Simulation summary

crystal; symmetry; functional; wavelength (dip in reflectance) [nm]; reflectance (dip in reflectance) [%]
L21 YbPd₂Sn; -; r²SCAN; 440; 32
ScTi₂V; No. 123; r²SCAN; 520; 48
ScZr2Rh3; P4/mmm; r²SCAN; 480; 34
Ca₂Rh₅AgB₂; No. 127; r²SCAN; 670; 53
NaGdRhH₆; No. 216; r²SCAN; 510; 6